Ti3Bi3YO12 (#7) by r2SCAN → number of electrons in occupied 4d states per Y atom 1.1, barycentre of the filled part of the Y 4d band referenced to the valence band edge Ev -2.89 eV, number of electrons in occupied 6s states per Bi atom 1.8, barycentre of the filled part of the Bi 6s band referenced to the valence band edge Ev -7.98 eV, number of electrons in occupied 6p states per Bi atom 1.3, barycentre of the filled part of the Bi 6p band referenced to the valence band edge Ev -3.48 eV
NaLiCuPS4 (I-4) by PET-OMAD-S+D3(BJ) (machine-learned potential) (remark: doubtful: it relaxed to a cell whose proportions differ from the given one's by over 8%) → stiffness matrix element C44 25.27 GPa, ω_max(Γ) of the simulation cell 533.4 cm⁻¹, Hill-averaged Poisson ratio 0.329, polycrystalline longitudinal elastic wave velocity vl 4.784 km/s, shear sound speed (polycrystalline) 2.415 km/s, Debye temperature (elastic) 307.7 K
NiPd5 (#189) by MACE-MPA-0 (machine-learned potential) (remark: without LO-TO splitting) → ω_max(Γ) 205 cm⁻¹
Sb4Te2Se (#12), neutral point defect V_Te (site 1 of 2), simulation box of 42 atoms by B1WC (remark: doubtful) → calculated widest DOS gap near the Fermi level EF 0.312 eV, calculated energy separation between the highest filled and lowest empty states 0.312 eV
Co3PaO6 (P-1) by r2SCAN+U → net μ_spin (SOC) 3.99 μB per formula unit
Ba4Ag2N (P21/m) by r2SCAN → Vzz at the N nucleus -0.23 ×10²¹ V/m², asymmetry parameter η of the N EFG tensor 0.07, absolute value of the nuclear quadrupole coupling constant of nitrogen 0.116 MHz, position of the highest-frequency peak in the nitrogen NQR spectrum 0.089 MHz
LaCa2AsO6 (#14) by PBEsol → formation energy from the elements -2.64 eV per atom
SnPdZr (#216), (111) biaxial strain, ε∥ = +2%, ε⊥ = 0 by TASK → calculated direct gap Eg,dir 1.442 eV
BaPbGeO4 (P212121), at 300 K by r2SCAN → κph 1.3 W/mK, lattice thermal conductivity without isotope scattering 1.3 W/mK, lattice thermal conductivity κL for 100 nm grains 0.98 W/mK, phononic thermal diffusivity 0.67 mm²/s, isochoric heat capacity per unit volume 1.93 MJ/(m³ K), heat-capacity-weighted anharmonic linewidth-to-frequency ratio in percent 3.4
CdZnSrF6 (#149) by AM05 → atomic volume 15.6 A^3/atom
SnSc2Ag3Se6 (#12) by r2SCAN → reflection dip wavelength λ_dip 650 nm, R at the reflectance dip 30 %
SnCdAg2SeS3 (#8), point defect S_Se, under the most favorable growth conditions for the defect by r2SCAN+rVV10 with HSE06 band edges → formation energy with the Fermi level at midgap 0.04 eV
Ba3YTi2O9 (P-3m1) by r2SCAN → electronic density of states at the Fermi level N(EF) 0.33 per eV per atom
OsPS (#14) by the RPA on a reaction (on r2SCAN's orbitals) → ΔE_RPA for loss of S(s) 0.71 eV per S atom
Ni3B (trinickel boride) (#62), (100) surface plane, top layer Ni, then B by r2SCAN → outward displacement of the outermost Ni atoms relative to the slab centre -0.26 Å
In2LiSbTe2 (#119), +1.5% biaxial strain parallel to (110) by PBEsol+D3(BJ) → atomic volume 31.8 A^3/atom